Computed values

CsDyZnTe3 [Cmcm]; r2SCAN+rVV10; VB1–VB2 splitting 0.11 eV